According to r2SCAN meta-GGA, Ca$_{2}$Pd$_{4}$Sn$_{3}$Sb [#115] has a 5s-projected electron count per Sb site in the occupied bands of 1.7, an occupied Sb 5s band centre relative to E$_{F}$ of -9.77 eV, a 5p-projected electron count per Sb site in the occupied bands of 3.6 and an occupied Sb 5p band centre relative to E$_{F}$ of -3.56 eV.

At the r2SCAN meta-GGA level, RhCuAl$_{2}$ [#67] shows a Fermi-level DOS projected onto Rh 4d orbitals (per eV per Rh atom) of 0.14, a Fermi-level DOS projected onto Cu 3d orbitals (per eV per Cu atom) of 0.013 and a Fermi-level DOS projected onto Al 3p orbitals (per eV per Al atom) of 0.062.

According to GGA-PBEsol, PtN$_{2}$ [#205] (uniaxial ε_[001] = +1.5%, ε$_{⊥}$ = 0) has a calculated energy gap of 1.45 eV.

According to GGA-PBEsol, ScTiZn [#129] has a formation energy per atom of -0.19 eV per atom.

According to r2SCAN meta-GGA, Sc$_{6}$Ga$_{2}$ON [#225] has a G-modulus of 86.1 GPa, a Young's modulus of 207 GPa, a negative ratio of transverse to axial strain of 0.20, a density ρ of 4.42 g/cc, a bulk modulus −V(∂P/∂V) of 115 GPa and a universal anisotropy of 0.02.

At the r2SCAN meta-GGA level, ScNb$_{3}$C$_{4}$ [#65] shows an average interband ε₂ between 800 and 2500 nm of 17.

At the r2SCAN+rVV10 level, amorphous Ge$_{15}$Se$_{35}$Te$_{50}$ (remark: a learned potential made the glass) shows a harmonic c$_{V}$ at 500 K of 0.240 J/(g K) and a harmonic c$_{V}$ at 600 K of 0.241 J/(g K).

At the r2SCAN meta-GGA level, a neutral carbon monovacancy in Y$_{3}$Ni$_{4}$B$_{4}$C$_{3}$ [#139] (in the carbon-rich limit, 4e position at fractional coordinates 0, 0, 0.2) shows an E$_{f}$ (unrelaxed) of 1.28 eV and a variation of the total magnetic moment of 0.0 μB.